Task: estimate the r2SCAN+rVV10 result for the (112̄0) surface plane of ZnAlSbTe in R3m (outermost layer ZnAlSbTe, subsurface ZnAlSbTe, from the bulk band edges).
Answer: CBM depth below vacuum 3.5 eV

Task: estimate the r²SCAN result for LaMg3In4 in P4/mmm.
Answer: Fermi-level DOS projected onto La 5d orbitals (per eV per La atom) 0.52, Fermi-level DOS projected onto La 4f orbitals (per eV per La atom) 0.11, Fermi-level DOS projected onto In 5s orbitals (per eV per In atom) 0.072 and Fermi-level DOS projected onto In 5p orbitals (per eV per In atom) 0.33

Q: What does r2SCAN+rVV10 with HSE06 band edges give for P42/mnm ZnF2(100) on Cmcm InI(001), fit 3?
A: The valence-band offset (ZnF₂ minus InI) is -4.40 eV and the conduction-band offset (ZnF₂ minus InI) is 0.336 eV.

Q: What does r²SCAN give for Zr₆C₂N in P3̄1m?
A: The 11 component of the elastic stiffness tensor in Voigt notation is 296 GPa, the 12 component of the elastic stiffness tensor in Voigt notation is 53.8 GPa, the 13 component of the elastic stiffness tensor in Voigt notation is 58.8 GPa, the 33 component of the elastic stiffness tensor in Voigt notation is 259 GPa, the 44 component of the elastic stiffness tensor in Voigt notation is 9.8 GPa and the 15 component of the elastic stiffness tensor in Voigt notation is 33.9 GPa.

Task: estimate the r2SCAN+U result for K₂MnSi₃O₈ in P1.
Answer: average spin moment m_s per Mn site including the moments it induces 5 μ_B

Q: What does r2SCAN+rVV10 give for C₁₇H₃₈N₄O₃ in P1?
A: The bulk elastic modulus is 9 GPa.

Q: What does r²SCAN give for ScPdGa4 in Cmcm?
A: The interband part of Im ε(ω) at a photon energy of 0.5 eV is 65, the interband part of Im ε(ω) at a photon energy of 0.75 eV is 51, the interband part of Im ε(ω) at a photon energy of 1 eV is 41, the interband part of Im ε(ω) at a photon energy of 1.25 eV is 36, the interband part of Im ε(ω) at a photon energy of 1.5 eV is 36 and the interband part of Im ε(ω) at a photon energy of 2 eV is 32.

Q: What does r²SCAN give for LaAu₄Sn in F4̄3m?
A: The theoretical band-gap energy is 0.0 eV.

Q: What does r²SCAN give for K₂TcO₄ in C2/m?
A: The E_hull is 0.0 meV atom⁻¹, the cohesion energy is 4.61 eV/atom and the ρ is 3.17 g/cm3.

Task: estimate the r²SCAN result for the (110) surface plane of Sc₃AuGa₂ in P4/mmm (7.2 Å film) (remark: doubtful).
Answer: density of states within about 0.2 eV of the Fermi energy 0.811 states/eV per atom

Q: What does r²SCAN give for Ba₂AlH₇ in C2/c?
A: The ω_LO,max is 1552 cm-1.

Q: What does r2SCAN+rVV10 give for C₁₈H₁₈GeSn in P1̄?
A: The main component V_zz of the EFG tensor at Sn is 4.48 ×10²¹ V/m², the asymmetry parameter of the electric field gradient at Sn is 0.08, the main component V_zz of the EFG tensor at Ge is 2.42 ×10²¹ V/m², the asymmetry parameter of the electric field gradient at Ge is 0.98, the Ge NQCC (absolute value) is 11.5 MHz and the highest ν_NQR(Ge) is 1.76 MHz.

Task: estimate the r2SCAN+rVV10 result for Cu(C₄H₄N₂)(NO₃)₂·2H₂O in C2/c.
Answer: largest atom-resolved magnetic moment 0.70 μ_B, μ_0M 0.00 T and FM stabilisation energy against the most favourable competing order -5 meV per magnetic atom

Task: estimate the r2SCAN+U result for MgMn₂(PO₄)₂F₂ in P1̄.
Answer: max. atomic-sphere spin moment m_s 3.39 μ_B

Task: estimate the r²SCAN result for CaHgSiO₄·H₂O in Cc.
Answer: avg. Bader charge (Ca) 1.64 e, avg. Bader charge (Hg) 1.05 e, avg. Bader charge (H) 0.63 e, avg. Bader charge (Si) 3.30 e and avg. Bader charge (O) -1.45 e

Task: estimate the r2SCAN+U result for CaMnSiO₄ in Pnma.
Answer: square root of the per-axis mean-square displacement (MSD) of Ca at 0 K 0.046 Å, square root of the per-axis mean-square displacement (MSD) of Mn at 0 K 0.046 Å, square root of the per-axis mean-square displacement (MSD) of Si at 0 K 0.042 Å and square root of the per-axis mean-square displacement (MSD) of O at 0 K 0.056 Å